crystal  space group  method  heat of formation [eV/atom]
BaCu2GeS4  P3121  optB86b-vdW  -0.9
Na4U3HfN8  R-3m  r2SCAN meta-GGA  -1.3
FePd8Ag2  C2/m  r2SCAN meta-GGA  -0.1
Cu11Sb3  Amm2  r2SCAN meta-GGA  0.1